Calculated properties

Crystal	Symmetry	Theory	Remark	Result
Cu₂Ca₂Te₃	C2/m	DFT-r2SCAN	-	cell volume V (154 atoms) 4121 Å³
Pb₂SSe	I4₁/amd	DFT-PBEsol	-	cell volume V 433.6 Å³; number of formula units Z 4
WTeMoO9	P2/m	PET-OMat-S (machine-learned potential)	-	cell volume V 182.8 Å³; number of atoms in the cell 12
ThPo₂	P3̄m1	r²SCAN+U+rVV10	-	cell volume V (3 atoms) 126.2 Å³
Zn₂NI	Pnma	r²SCAN+rVV10	-	cell volume V (Z = 4) 312.3 Å³
AgTiZr	Cm	PET-OMat-S (machine-learned potential)	-	cell volume V (Z = 2) 116.5 Å³
HgMn₂S₂Te	I4̄m2	DFT-r2SCAN	not the ground state	cell volume V (12 atoms) 319.0 Å³
CuAlAsI	R3m	PBE+D3(BJ)	-	cell volume V (hexagonal axes) 270.7 Å³; number of atoms in the cell 12; volume per atom 22.56 Å³